r²SCAN predicts that tetragonal Ga$_{5}$Sc$_{4}$Ca [P4/mmm] has an energy above the ground-state hull of 56 meV/atom, a cohesive energy of 3.84 eV per atom, a D(E$_{F}$) of 0.52 per eV per atom, a Sommerfeld parameter γ from the bare DOS at E$_{F}$ of 12.2 mJ/(mol K²) and a density ρ of 4.81 g/cm^3. r²SCAN predicts that trigonal Rh$_{2}$Ni$_{2}$Ca$_{3}$As$_{4}$ [P$\bar{3}$m1] has an energy above the ground-state hull of 29 meV/atom, a cohesive energy of 4.32 eV per atom, a D(E$_{F}$) of 0.64 per eV per atom, a Sommerfeld parameter γ from the bare DOS at E$_{F}$ of 16.6 mJ/(mol K²) and a density ρ of 5.80 g/cm^3. r²SCAN gives orthorhombic AlFeTi [Cmcm] an energy above the ground-state hull of 42 meV/atom, a cohesive energy of 4.63 eV per atom, a D(E$_{F}$) of 0.61 per eV per atom, a Sommerfeld parameter γ from the bare DOS at E$_{F}$ of 4.35 mJ/(mol K²) and a density ρ of 5.06 g/cm^3. r²SCAN predicts that tetragonal Sn$_{6}$Au$_{4}$La [I$\bar{4}$2m] has an energy above the ground-state hull of 85 meV/atom, a cohesive energy of 3.65 eV per atom, a D(E$_{F}$) of 0.48 per eV per atom, a Sommerfeld parameter γ from the bare DOS at E$_{F}$ of 12.4 mJ/(mol K²), a density ρ of 9.60 g/cm^3 and a SOC-corrected formation energy of -0.284 eV per atom. r²SCAN+rVV10 gives rhombohedral Y$_{8}$P$_{3}$Te$_{4}$Se [R$\bar{3}$m] an energy above the ground-state hull of 7 meV/atom, a cohesive energy of 5.46 eV per atom, a D(E$_{F}$) of 0.32 per eV per atom, a Sommerfeld parameter γ from the bare DOS at E$_{F}$ of 12.0 mJ/(mol K²), a density ρ of 5.59 g/cm^3 and a SOC-corrected formation energy of -1.829 eV per atom. r²SCAN gives hexagonal Fe$_{6}$TaP$_{4}$ [P$\bar{6}$m2] an energy above the ground-state hull of 88 meV/atom, a cohesive energy of 4.87 eV per atom, a D(E$_{F}$) of 0.54 per eV per atom, a Sommerfeld parameter γ from the bare DOS at E$_{F}$ of 14.0 mJ/(mol K²), a density ρ of 8.30 g/cm^3 and a SOC-corrected formation energy of -0.370 eV per atom. r²SCAN gives HfTa5 [Cmmm] an energy above the ground-state hull of 79 meV/atom, a cohesive energy of 7.62 eV per atom, a D(E$_{F}$) of 1.28 per eV per atom, a Sommerfeld parameter γ from the bare DOS at E$_{F}$ of 18.12 mJ/(mol K²), a density ρ of 16.05 g/cm^3 and a SOC-corrected formation energy of 0.070 eV per atom. r²SCAN predicts that orthorhombic Al$_{5}$PtPdSr [Imm2] has an energy above the ground-state hull of 12 meV/atom, a cohesive energy of 4.46 eV per atom, a D(E$_{F}$) of 0.29 per eV per atom, a Sommerfeld parameter γ from the bare DOS at E$_{F}$ of 5.36 mJ/(mol K²), a density ρ of 5.74 g/cm^3 and a SOC-corrected formation energy of -0.760 eV per atom. r²SCAN+rVV10 predicts that tetragonal YLaAs [I4/mmm] has an energy above the ground-state hull of 92 meV/atom, a cohesive energy of 5.01 eV per atom, a D(E$_{F}$) of 0.69 per eV per atom, a Sommerfeld parameter γ from the bare DOS at E$_{F}$ of 4.92 mJ/(mol K²) and a density ρ of 6.53 g/cm^3. r²SCAN gives MgIn3 [P4/mmm] an energy above the ground-state hull of 30 meV/atom, a cohesive energy of 2.28 eV per atom, a D(E$_{F}$) of 0.43 per eV per atom, a Sommerfeld parameter γ from the bare DOS at E$_{F}$ of 4.04 mJ/(mol K²) and a density ρ of 6.24 g/cm^3. r²SCAN gives MoRh6Ga [P4/mmm] an energy above the ground-state hull of 0.0 meV/atom, a cohesive energy of 5.47 eV per atom, a D(E$_{F}$) of 0.61 per eV per atom, a Sommerfeld parameter γ from the bare DOS at E$_{F}$ of 11.44 mJ/(mol K²) and a density ρ of 11.71 g/cm^3. r²SCAN predicts that orthorhombic CoLaSb$_{3}$ [Pbcm] has an energy above the ground-state hull of 59 meV/atom, a cohesive energy of 3.89 eV per atom, a D(E$_{F}$) of 0.40 per eV per atom, a Sommerfeld parameter γ from the bare DOS at E$_{F}$ of 4.70 mJ/(mol K²), a density ρ of 7.56 g/cm^3 and a SOC-corrected formation energy of -0.630 eV per atom. r²SCAN predicts that tetragonal Zn$_{8}$Cu$_{4}$Ca [I4/mmm] has an energy above the ground-state hull of 12 meV/atom, a cohesive energy of 2.44 eV per atom, a D(E$_{F}$) of 0.34 per eV per atom, a Sommerfeld parameter γ from the bare DOS at E$_{F}$ of 10.4 mJ/(mol K²) and a density ρ of 7.27 g/cm^3. r²SCAN gives monoclinic Zn$_{3}$Au$_{4}$Cu$_{2}$ [C2/m] an energy above the ground-state hull of 15 meV/atom, a cohesive energy of 3.03 eV per atom, a D(E$_{F}$) of 0.27 per eV per atom, a Sommerfeld parameter γ from the bare DOS at E$_{F}$ of 5.76 mJ/(mol K²), a density ρ of 13.71 g/cm^3 and a SOC-corrected formation energy of -0.171 eV per atom. r²SCAN predicts that rhombohedral Au$_{2}$Nb$_{3}$Ti$_{3}$ [R32] has an energy above the ground-state hull of 0.0 meV/atom, a cohesive energy of 5.32 eV per atom, a D(E$_{F}$) of 0.54 per eV per atom, a Sommerfeld parameter γ from the bare DOS at E$_{F}$ of 10.16 mJ/(mol K²), a density ρ of 9.93 g/cm^3 and a SOC-corrected formation energy of -0.335 eV per atom. r²SCAN+U+rVV10 predicts that tetragonal CrKBr$_{2}$F [P4/mmm] has an energy above the ground-state hull of 9 meV/atom, a D(E$_{F}$) of 0.10 per eV per atom, a Sommerfeld parameter γ from the bare DOS at E$_{F}$ of 1.10 mJ/(mol K²) and a density ρ of 3.86 g/cm^3. r²SCAN gives Ca3La2Rh2 [C2/m] an energy above the ground-state hull of 7 meV/atom, a cohesive energy of 4.03 eV per atom, a D(E$_{F}$) of 0.46 per eV per atom, a Sommerfeld parameter γ from the bare DOS at E$_{F}$ of 7.63 mJ/(mol K²) and a density ρ of 4.71 g/cm^3. r²SCAN gives tetragonal Rh$_{2}$GaO$_{6}$ [P4$_{2}$/mnm] an energy above the ground-state hull of 54 meV/atom, a cohesive energy of 4.58 eV per atom, a D(E$_{F}$) of 0.23 per eV per atom, a Sommerfeld parameter γ from the bare DOS at E$_{F}$ of 4.77 mJ/(mol K²) and a density ρ of 6.69 g/cm^3. r²SCAN gives SrRh3Ge2 [Imma] an energy above the ground-state hull of 0.0 meV/atom, a cohesive energy of 5.08 eV per atom, a D(E$_{F}$) of 0.35 per eV per atom, a Sommerfeld parameter γ from the bare DOS at E$_{F}$ of 4.98 mJ/(mol K²) and a density ρ of 8.55 g/cm^3. r²SCAN gives orthorhombic Sc$_{6}$ZnS$_{4}$ [Cmcm] an energy above the ground-state hull of 0.0 meV/atom, a cohesive energy of 5.04 eV per atom, a D(E$_{F}$) of 0.59 per eV per atom, a Sommerfeld parameter γ from the bare DOS at E$_{F}$ of 15.4 mJ/(mol K²) and a density ρ of 3.71 g/cm^3. r²SCAN gives rhombohedral Zr$_{2}$CO [R3m] an energy above the ground-state hull of 85 meV/atom, a cohesive energy of 7.37 eV per atom, a D(E$_{F}$) of 0.14 per eV per atom, a Sommerfeld parameter γ from the bare DOS at E$_{F}$ of 1.32 mJ/(mol K²) and a density ρ of 6.83 g/cm^3. r²SCAN predicts that monoclinic Ni$_{2}$Co [Cm] has an energy above the ground-state hull of 34 meV/atom, a cohesive energy of 4.66 eV per atom, a D(E$_{F}$) of 1.07 per eV per atom, a Sommerfeld parameter γ from the bare DOS at E$_{F}$ of 7.56 mJ/(mol K²) and a density ρ of 9.23 g/cm^3. r²SCAN predicts that trigonal Zr$_{9}$C$_{4}$O$_{2}$ [P$\bar{3}$c1] has an energy above the ground-state hull of 106 meV/atom, a cohesive energy of 7.11 eV per atom, a D(E$_{F}$) of 0.71 per eV per atom, a Sommerfeld parameter γ from the bare DOS at E$_{F}$ of 25.2 mJ/(mol K²) and a density ρ of 6.61 g/cm^3. r²SCAN predicts that orthorhombic LaBaSi$_{2}$ [Amm2] has an energy above the ground-state hull of 97 meV/atom, a cohesive energy of 4.42 eV per atom, a D(E$_{F}$) of 0.49 per eV per atom, a Sommerfeld parameter γ from the bare DOS at E$_{F}$ of 4.60 mJ/(mol K²) and a density ρ of 4.80 g/cm^3.